Calculated properties

Calculations on Bi4Te5S (R-3m) with derived from perturbation theory for the dielectric response (r2SCAN) yield a largest principal refractive index of 4.85 and a mean Born charge of Bi of 5.43 e.